DFT results

- InAu2Mg3 in P4/mmm: HSE06 lowest optical phonon frequency at Γ (imaginary shown as negative) 50.65 cm⁻¹
- RhW in P4/mmm: r²SCAN shear modulus μ 168 GPa, Young's modulus of elasticity 429 GPa, Poisson's coefficient ν 0.28, crystal density 16.3 g/cc, bulk modulus 318 GPa, universal elastic anisotropy index 1.1